Computed values

When Mn2Fe(CN)6 (space group P-31m) is calculated with DFT-r2SCAN, the bulk/shear modulus ratio is 2.31, the compressional wave velocity is 6.51 km/s, the shear-wave speed cs is 3.41 km/s, the average sound velocity is 3.82 km/s, the Debye characteristic temperature is 480 K and the κL,min is 1.3 W/(m K).

When C2 N3 Ti8 (space group C2/m) is calculated with DFT-r2SCAN (remark: metallic, and in good metals electrons carry most of the heat), the bulk/shear modulus ratio is 1.73, the compressional wave velocity is 8.37 km/s, the shear-wave speed cs is 4.78 km/s, the average sound velocity is 5.31 km/s, the Debye characteristic temperature is 694 K and the κL,min is 1.9 W/(m K).

When MgNi3In2 intermetallic (space group Cmmm) is calculated with DFT-r2SCAN (remark: metallic, and in good metals electrons carry most of the heat), the bulk/shear modulus ratio is 2.68, the compressional wave velocity is 4.75 km/s, the shear-wave speed cs is 2.37 km/s, the average sound velocity is 2.66 km/s, the Debye characteristic temperature is 323 K and the κL,min is 0.88 W/(m K).

We ran DFT-r2SCAN on cesium thallium oxide (CsTlO2) (space group R-3m) and found that its bulk/shear modulus ratio is 3.56, its compressional wave velocity is 3.63 km/s, its shear-wave speed cs is 1.64 km/s, its average sound velocity is 1.85 km/s, its Debye characteristic temperature is 209 K and its κL,min is 0.55 W/(m K).